First-principles data

r2SCAN+rVV10 with HSE06 band edges gives an I-for-Te substitution (ITe) in InGeTe3 [P-31m, no. 162] a transition level ε(0/1+) measured from the VBM of 1.04 eV and a transition level ε(0/1+) measured down from the CBM of 0.01 eV.

r2SCAN+rVV10 with HSE06 band edges predicts that a F-for-Te substitution (FTe) in Ca3SrTe4 [Cmmm, no. 65] (Wyckoff position 4h (0.26, 0, 0.5)) has a transition level ε(0/1+) measured from the VBM of 2.27 eV and a transition level ε(0/1+) measured down from the CBM of 0.04 eV.

HSE06 gives the Au-O pair (Au_Si–O_i) in Si a transition level ε(0/1+) measured from the VBM of 0.28 eV, a transition level ε(0/1+) measured down from the CBM of 0.86 eV, a transition level ε(1-/0) measured from the VBM of 0.71 eV and a transition level ε(1-/0) measured down from the CBM of 0.44 eV.

HSE06 predicts that a H interstitial (H_i) in Sc2Se2S [C2/m, no. 12] (remark: further charges may be stable) has a transition level ε(1-/1+) measured from the VBM of 1.48 eV and a transition level ε(1-/1+) measured down from the CBM of 0.05 eV.

r2SCAN+rVV10 with HSE06 band edges gives Sm at the Sn position in tin(IV) sulfide [R-3m, no. 166] (Wyckoff 6c, x = 0, y = 0, z = 0.44) (remark: further charges may be stable; 4f levels left out) a transition level ε(1-/0) measured from the VBM of 0.69 eV and a transition level ε(1-/0) measured down from the CBM of 1.58 eV.

DD-RSH-CAM predicts that a Li-for-Sr substitution (LiSr) in brownmillerite-type In2Sr2O5 (remark: further charges may be stable) has a transition level ε(1-/0) measured from the VBM of 0.91 eV and a transition level ε(1-/0) measured down from the CBM of 2.65 eV.

HSE06 gives a Sn-for-As substitution (SnAs) in As2SeS2 [P21/c, no. 14] (Wyckoff position 4e at (0.29, 0.67, 0.98)) a transition level ε(0/1+) measured from the VBM of 0.24 eV, a transition level ε(0/1+) measured down from the CBM of 1.55 eV, a transition level ε(1-/0) measured from the VBM of 0.74 eV and a transition level ε(1-/0) measured down from the CBM of 1.05 eV.

r2SCAN+rVV10 with HSE06 band edges predicts that a H interstitial (H_i) in Tb2SiCl2 [P-3m1, no. 164] (remark: 4f levels left out) has a transition level ε(0/1+) measured from the VBM of 0.18 eV and a transition level ε(0/1+) measured down from the CBM of 0.01 eV.

DD-RSH-CAM gives antisite Al on the Be sublattice (AlBe) in Al2BeSiN4 [I-42m, no. 121] a transition level ε(0/1+) measured from the VBM of 5.59 eV and a transition level ε(0/1+) measured down from the CBM of 0.07 eV.

r2SCAN+rVV10 with HSE06 band edges predicts that a N monovacancy (VN) in hexagonal BN has a transition level ε(0/1+) measured from the VBM of 3.21 eV, a transition level ε(0/1+) measured down from the CBM of 2.31 eV, a transition level ε(1-/0) measured from the VBM of 4.28 eV and a transition level ε(1-/0) measured down from the CBM of 1.24 eV.

HSE06 gives a Mg-for-Cu substitution (MgCu) in nowackiite (Zn3Cu6As4S12) (Wyckoff position 9b at (0.04, 0.59, 0)) a transition level ε(1-/1+) measured from the VBM of 1.04 eV and a transition level ε(1-/1+) measured down from the CBM of 0.60 eV.

HSE06 predicts that an Al-for-Zn substitution (Al_Zn) in VZn2BiO6 [P-1, no. 2] (atomic position 2i: 0.28, 0.91, 0.59) (remark: further charges may be stable) has a transition level ε(0/1+) measured from the VBM of 3.01 eV and a transition level ε(0/1+) measured down from the CBM of 1.04 eV.

HSE06 predicts that interstitial O (O_i) in Sn9TiO20 [C2/m, no. 12] has a transition level ε(1+/2+) measured from the VBM of 0.10 eV, a transition level ε(1+/2+) measured down from the CBM of 3.16 eV, a transition level ε(0/1+) measured from the VBM of 0.67 eV and a transition level ε(0/1+) measured down from the CBM of 2.60 eV.

HSE06 gives O vacancy in Ca2HfZrO6 [P21/c] (site 4e at 0.35 0.04 0.25) (remark: further charges may be stable) a transition level ε(1+/2+) measured from the VBM of 3.63 eV, a transition level ε(1+/2+) measured down from the CBM of 2.22 eV, a transition level ε(0/1+) measured from the VBM of 4.51 eV and a transition level ε(0/1+) measured down from the CBM of 1.34 eV.

HSE06 gives a Sc-for-Hf substitution (ScHf) in HfLi2F6 [P-31m, no. 162] (remark: further charges may be stable) a transition level ε(1-/0) measured from the VBM of 1.34 eV and a transition level ε(1-/0) measured down from the CBM of 8.56 eV.

r2SCAN with HSE06 band edges predicts that O vacancy in hexagonal BaAl2O4 [P63] (site 6c at 0.18 0.68 0.74) (remark: further charges may be stable) has a transition level ε(0/2+) measured from the VBM of 3.07 eV and a transition level ε(0/2+) measured down from the CBM of 2.73 eV.